Computed values

With r2SCAN+rVV10, we obtain for Nd3Bi2Se (P-3m1) a formation energy of -1.51 eV per atom. With r²SCAN, we obtain for CuGeSr (I4_1md) a permittivity at 633 nm (ε1) of -7.1 and a permittivity at 633 nm (ε2) of 12. Calculations on Mn on Na's site in KNaS (Pnma) with r2SCAN with HSE06 band edges (remark: further charges may be stable) yield a transition level above valence band (+1/0) of 3.58 eV and a transition level below conduction band (+1/0) of 0.04 eV. Calculations on a Pnma sodium pentasulfide (110)/Pbam calcium orthostannate (010) stack with r2SCAN+rVV10 with HSE06 band edges yield a valence offset (film less substrate) of 1.14 eV and a conduction offset (film less substrate) of -0.55 eV. With r²SCAN, we obtain for La4RhSi3 (Pmm2) a field gradient Vzz (Rh) of -7.34 ×10²¹ V/m² and a field gradient's asymmetry (Rh) of 0.59. With r²SCAN, we obtain for LaLi2O4Tl (I-42m) a field gradient Vzz (Li) of 0.38 ×10²¹ V/m², a field gradient's asymmetry (Li) of 0.00, a quadrupole coupling size (Li) of 0.364 MHz, a highest NQR line (Li) of 0.182 MHz, a field gradient Vzz (Tl) of 6.43 ×10²¹ V/m² and a field gradient's asymmetry (Tl) of 0.00. With r2SCAN+rVV10, we obtain for a-(SnO2)0.798(WO3)0.138(In2O3)0.064 (remark: a learned potential made the glass) a density of 6.64 g/cm³. Calculations on AmCl4Li (I4_1/a) with r²SCAN yield an energy above hull of 0.0 meV/atom, a cohesive energy of 3.75 eV/atom, a density of 4.59 g/cm³ and a formation energy with spin-orbit coupling of -2.260 eV/atom. Calculations on C5H6N2 (P2_12_12_1) with r2SCAN+rVV10 yield a bulk over shear modulus of 2.08, a longitudinal sound speed of 3.85 km/s, a transverse sound speed of 2.09 km/s, a mean sound speed of 2.33 km/s, a Debye temperature of 338 K and a minimum lattice thermal conductivity of 1.1 W/(m K). Calculations on CsLiPbS2 (C2/m) with r2SCAN+rVV10 yield an energy above hull of 9 meV/atom, a cohesive energy of 3.45 eV/atom, a density of 4.50 g/cm³ and a formation energy with spin-orbit coupling of -1.091 eV/atom. With r2SCAN+rVV10, we obtain for NaRbS (P4/nmm) (at 300 K) a frequency below which heat is carried in 100 nm grains (50%) of 47 cm-1 and a frequency below which heat is carried in 100 nm grains (90%) of 175 cm-1. Calculations on BaPdS2 (Cmcm) (at 600 K) with r2SCAN+rVV10 yield a frequency below which heat is carried (50%) of 55 cm-1 and a frequency below which heat is carried (90%) of 153 cm-1.